La3MgAl (space group Cmcm) was studied in DFT-r2SCAN, where its unit-cell volume equals 624.4 Å³ and its number of atoms in the cell equals 20.
Within DFT-r2SCAN, TaMoO4 (space group I41md) is found to have a unit cell volume (Z = 4) of 284.6 Å³.
Within DFT-r2SCAN, Ba2Mn2O5 (space group P4/mmm) (remark: not the ground state) is found to have a unit cell volume (9 atoms) of 126.8 Å³ and a volume per atom of 14.09 Å³.
LaYTa2O8 (space group P2) was studied in MACE-MPA-0 (machine-learned potential), where its volume of the unit cell equals 161.3 Å³ and its number of atoms in the cell equals 12.
AgCu2SbS4 (space group I-42m) was studied in r²SCAN+rVV10, where its cell volume V equals 328.5 Å³ and its number of formula units Z equals 2.
LaBiSnO6 (space group P-31c) was studied in DFT-r2SCAN, where its volume of the conventional unit cell equals 270.0 Å³ and its number of atoms in the cell equals 18.
CaMgAsN3 (space group P21) was studied in DFT-r2SCAN, where its cell volume (Z = 2) equals 160.8 Å³.
MnVCo6Si4 (space group C2/m) was studied in DFT-PBEsol, where its unit-cell volume (24 atoms) equals 258.7 Å³.
Zr3SiP (space group Cmcm) was studied in DFT-r2SCAN, where its cell volume (20 atoms) equals 397.0 Å³ and its volume per atom equals 19.85 Å³.
Within PET-OMAD-S (machine-learned potential), SiC (space group P3m1) is found to have a volume of the conventional unit cell (Z = 3) of 62.68 Å³ and a volume per atom of 10.45 Å³.
ZrPdAuTl (space group F-43m) was studied in OFR2, where its cell volume V equals 298.7 Å³ and its number of atoms in the cell equals 16.
Within DFT-r2SCAN, La2CoRu2 (space group Immm) is found to have a unit cell volume (10 atoms) of 210.5 Å³.
Within DFT-r2SCAN, Ru2RhNi2Pt5 (space group R-3m) is found to have a unit cell volume (hexagonal axes, 30 atoms) of 425.6 Å³.
HfSi3 (space group Cmmm) was studied in DFT-r2SCAN, where its conventional cell volume equals 258.1 Å³ and its number of atoms in the cell equals 16.
Within PET-MAD-S 1.6 (machine-learned potential), WMoGeSi3 (space group Amm2) is found to have a unit cell volume of 164.6 Å³ and a number of formula units Z of 2.
BeCdO2 (space group P-4m2) was studied in M06-SX, where its volume of the unit cell equals 42.82 Å³, its number of formula units Z equals 1 and its volume per atom equals 10.71 Å³.